According to r2SCAN meta-GGA, orthorhombic Cu3SbSe3 (Pnma, #62) has an rms displacement of Se along the a axis at 298 K of 0.114 Å, a u_rms(Se) along b at 298 K of 0.114 Å and a u_rms of Se along c at 298 K of 0.115 Å. At the r2SCAN meta-GGA level, K3MnH6 (Fm-3m) shows a formation energy per atom of -0.23 eV per atom.